First-principles data

CoMnO4 (space group Pmc21, orthorhombic), at 600 kelvin by r2SCAN+U+rVV10 -> median mean free path of heat-carrying phonons 31 nm, κ-weighted median phonon speed 5.1 km s⁻¹, median lifetime of heat-carrying phonons 5.9 ps
Ca2(O2)F2 (space group C2/m), at 300 K by r²SCAN -> median mean free path of heat-carrying phonons 13 nm, κ-weighted median phonon speed 3.6 km s⁻¹, median lifetime of heat-carrying phonons 3.3 ps
V8N (space group P42/mnm), at 300 K by r²SCAN -> median mean free path of heat-carrying phonons 57 nm, κ-weighted median phonon speed 3.0 km s⁻¹, median lifetime of heat-carrying phonons 22 ps
ZnPdPt2O6 (space group Cmmm, orthorhombic), at 600 kelvin by r²SCAN -> median mean free path of heat-carrying phonons 34 nm, κ-weighted median phonon speed 3.0 km s⁻¹, median lifetime of heat-carrying phonons 8.8 ps
TaNiS5 (space group Cmcm, orthorhombic), at 300 kelvin by r2SCAN+rVV10 -> median mean free path of heat-carrying phonons 52 nm, κ-weighted median phonon speed 2.7 km s⁻¹, median lifetime of heat-carrying phonons 13 ps